Calculated properties

crystal  symmetry  functional  remark  result
Ge3Si4Sn  R3m  vdW-DF3-opt1  -  unit cell volume (hexagonal axes) 546.2 Å³; number of formula units Z 3
NaTl-type GaLi  -  DFT (LDA)  -  unit cell volume 224.1 Å³; number of formula units Z 8
MoAl5  R32  DFT-PBEsol  -  cell volume V (hexagonal axes, 18 atoms) 273.0 Å³
CaIn2SnBi2  Pmc21  PET-MAD-S 1.6 (machine-learned potential)  doubtful: it relaxed to a cell whose proportions differ from the given one's by over 8%  volume of the unit cell (Z = 2) 365.8 Å³; volume per atom 30.49 Å³
Co4ScTi  F-43m  DFT-PBEsol  -  volume of the unit cell 293.7 Å³; number of atoms in the cell 24; volume per atom 12.24 Å³
LaRhTe  F-43m  DFT-PBE  -  unit-cell volume 309.2 Å³; number of atoms in the cell 12
CdMn3Zn2  Cmmm  MACE-MPA-0 (machine-learned potential)  -  cell volume V (Z = 2) 180.2 Å³
B4N6ScY  Cm  DFT-r2SCAN  -  unit-cell volume 199.7 Å³; number of atoms in the cell 24
aluminium antimonide (AlSb)  P63/mmc  DFT-r2SCAN  -  volume of the conventional unit cell (Z = 2) 93.42 Å³
Cu2NaP2  I4/mmm  r2SCAN+rVV10  -  unit-cell volume (10 atoms) 147.4 Å³
CaGaPt2Sr  Imm2  HSEsol  -  unit cell volume 219.4 Å³; number of formula units Z 2; volume per atom 21.94 Å³
Cu2O2Sr  I41/amd  DFT-r2SCAN  -  unit-cell volume (Z = 4) 293.3 Å³
Fe2Ni5Pt  Cmmm  CHGNet 0.3.0 (machine-learned potential)  -  volume of the conventional unit cell 185.6 Å³; number of atoms in the cell 16
BiIn4PSb2  Amm2  DFT-HSE06  -  conventional cell volume 533.0 Å³; number of formula units Z 2
In4N5Sc  I-4m2  PET-MAD-S 1.6 (machine-learned potential)  -  cell volume V 308.2 Å³; number of formula units Z 2
Cu3Sc4  R-3m  DFT-PBEsol  -  unit cell volume (hexagonal axes) 383.1 Å³; number of formula units Z 3
EuTiBO5  C2/c  DFT-r2SCAN  -  unit cell volume 337.6 Å³; number of formula units Z 4
C2Co2Cr3FeY2  Fmmm  PET-OMat-S (machine-learned potential)  not the ground state  unit-cell volume 512.8 Å³; number of atoms in the cell 40
HfIr3  Pm-3m  LAK  -  unit cell volume 62.74 Å³; number of formula units Z 1
Sc7Si3  P4/mmm  DFT-r2SCAN  -  unit cell volume 221.7 Å³; number of formula units Z 1; volume per atom 22.17 Å³
AsCd4I2Sb  I-4  PET-OMat-S (machine-learned potential)  -  volume of the conventional unit cell (16 atoms) 604.8 Å³; volume per atom 37.80 Å³
Ag4BrCl2I  I-4  DFT-r2SCAN  -  unit cell volume 474.2 Å³; number of formula units Z 2
PtCu  P4/nmm  PET-OMAD-S (machine-learned potential)  -  unit-cell volume (4 atoms) 52.82 Å³
As2Pb2Sr  P-3m1  DFT-r2SCAN  -  unit cell volume (5 atoms) 158.4 Å³